Simulation summary

melt-quenched amorphous Ta₀.₄W₀.₄Si₀.₂ by r²SCAN (remark: a learned potential made the glass; this method failed its lab check) => total thermal conductivity at 300 K 4.54 W/(m K), κ_e at 300 K 4.04 W/(m K), vibrational thermal conductivity κ_vib (300 K) 0.50 W/(m K)
melt-quenched amorphous Ca₀.₇Mg₀.₃ by r²SCAN (remark: a learned potential made the glass; this method failed its lab check) => total thermal conductivity at 300 K 12.4 W/(m K), κ_e at 300 K 11.9 W/(m K), vibrational thermal conductivity κ_vib (300 K) 0.43 W/(m K)
melt-quenched amorphous Cu₅₈.₆Zr₄₁.₄ by r²SCAN (remark: a learned potential made the glass; this method failed its lab check) => total thermal conductivity at 300 K 4.98 W/(m K), κ_e at 300 K 4.30 W/(m K), vibrational thermal conductivity κ_vib (300 K) 0.68 W/(m K)